potassium fluoride (Fm-3m) by DFT (r2SCAN) -> unit cell volume (Z = 4) 150.3 Å³
Sr2HfTiO6 (P4/mmm) by DFT (PBEsol) -> unit cell volume 127.8 Å³, number of formula units Z 1
Sn7S2Se5 (R-3m) by MACE-MPA-0 (machine-learned potential) -> unit cell volume (hexagonal axes) 1131 Å³, number of formula units Z 3
In2ScGaO6 (R3) by DFT (r2SCAN) -> unit cell volume (hexagonal axes) 348.1 Å³, number of formula units Z 3
Mg3BiClI2 (Pm) by LDA+SOC -> unit cell volume (Z = 1) 243.7 Å³, volume per atom 34.81 Å³
Tl2Co3S4 (Ibam) by r2SCAN+rVV10 -> unit cell volume 753.5 Å³, number of formula units Z 4
wurtzite ZnS (P63mc) by MACE-MPA-0 (machine-learned potential) -> unit cell volume 81.09 Å³, number of formula units Z 2
Cr5Ta (P6/mmm) by DFT (PBEsol) -> unit cell volume 77.19 Å³, number of atoms in the cell 6
MgPbSe2 (I-42d) by hybrid DFT (HSE06) -> unit cell volume (16 atoms) 520.2 Å³
Co15OsAl15B (Cm) by DFT (r2SCAN) -> unit cell volume (64 atoms) 721.3 Å³
InAl5P2Sb4 (Cm) by DFT (r2SCAN) -> unit cell volume (Z = 2) 650.5 Å³, volume per atom 27.11 Å³
WIr2 (C2/m) by PET-OMat-S (machine-learned potential) -> unit cell volume (Z = 4) 179.5 Å³, volume per atom 14.96 Å³
AlGaH6 (Imma) by DFT (r2SCAN) -> unit cell volume 376.4 Å³, number of formula units Z 4, volume per atom 11.76 Å³
LiTi4S8 (F-43m) by DFT (r2SCAN) -> unit cell volume 1002 Å³, number of atoms in the cell 52
P4S6Br2 (P1) by r2SCAN+rVV10 -> unit cell volume 338.4 Å³, number of atoms in the cell 12
Y2WMoO6 (P21/c) by r2SCAN+U -> unit cell volume 247.6 Å³, number of atoms in the cell 20